DFT results

Compound & Symmetry & System & Theory & Remark & Result \\
\hline
dolomite-type BaTi(BO$_{3}$)$_{2}$ & - & - & DFT-r2SCAN & - & density 4.18 g/cm³; energy above competing phases -13 meV/atom; cohesive energy 6.64 eV/atom \\
Cu2Al2Te3Se & C2 & - & r²SCAN+rVV10 & - & calculated least direct gap 1.41 eV; calculated band gap with spin-orbit coupling 1.31 eV \\
KH$_{4}$F$_{5}$ & I4$_{1}$/a & Na atom occupying a K lattice site (NaK), at the allowed chemical potentials that minimize its formation energy & r²SCAN with HSE06 band edges & - & formation energy with Fermi level in mid gap 0.00 eV \\
Au$_{2}$Ni$_{3}$AgIn$_{2}$ & C222 & - & DFT-PBEsol & without LO-TO splitting & highest zone-center phonon 207 cm-1 \\
Li$_{3}$TaO$_{4}$ & P2/c & electron transport & HSE06 + SOC & - & Seebeck coefficient at 900 K (doping 1e+18 per cm³) -807 μV/K; Seebeck coefficient at 900 K (doping 1e+19 per cm³) -609 μV/K; Seebeck coefficient at 900 K (doping 1e+20 per cm³) -410 μV/K; Seebeck coefficient at 900 K (doping 1e+21 per cm³) -212 μV/K \\
TlEuMnS$_{3}$ & P2$_{1}$/m & - & DFT-r2SCAN & - & mean Bader basin volume (Tl) 30.8 Å³; mean Bader basin volume (Eu) 19.2 Å³; mean Bader basin volume (Mn) 11.1 Å³; mean Bader basin volume (S) 27.4 Å³ \\
Sc$_{2}$AgAu$_{3}$ & P4mm & - & DFT-r2SCAN & - & shear modulus 49.7 GPa; Young's modulus 131 GPa; Poisson ratio 0.32; density 11.9 g/cm³; hydrostatic bulk modulus 122 GPa; universal anisotropy index 1.3 \\
SrSi$_{2}$ & P$\bar{3}$m1 & - & TPSS & - & density of states within about 0.4 eV of the Fermi level 0.212 states/eV per atom \\
Ruddlesden-Popper Sr$_{2}$SnO$_{4}$ & I4/mmm & neutral missing Sn atom (VSn), Sn-rich chemical potentials & DFT-r2SCAN & - & formation energy 10.00 eV \\
K$_{3}$Na$_{3}$AsP$_{2}$H$_{3}$ & R3 & - & DFT-HSE06 & - & electron effective mass 0.27 m_e \\
CeAm2N3 & Immm & - & DFT-r2SCAN & - & wavelength (dip in reflectance) 660 nm; reflectance (dip in reflectance) 23 % \\
AgPd$_{2}$Te$_{3}$ & P$\bar{3}$m1 & - & DFT-r2SCAN & - & states at Fermi level with spin-orbit coupling 0.17 per eV per atom \\
Ca$_{3}$V$_{2}$O$_{8}$ & R$\bar{3}$m & - & DFT-r2SCAN & - & volume 12.8 Å³/atom \\
4H-GeC & - & under uniaxial strain of -3% in the [0001] direction & DFT-HSE06 & - & electron effective mass 0.33 m_e \\
V3Mo2Cr & Cmmm & - & DFT-r2SCAN & - & magnetic moment 0.00 μB/atom \\
CuNiAlB$_{2}$ & Cmmm & superlattice, 2/2 stacking & DFT-r2SCAN & - & density 5.743 g/cm³; mean distance to the nearest neighbour 2.004 Å; lattice constant a 2.995 Å; lattice constant b 10.63 Å; lattice constant c 12.41 Å; mean distance from Ni to its 6 nearest neighbours 2.202 Å \\